{"formula": "Rb2MnBr5", "sg": "P4/mmm, no. 123", "case": "transition: Néel", "xc": "PBE force theorem, mean field", "MFA Néel temperature from force-theorem Jij [K]": 386}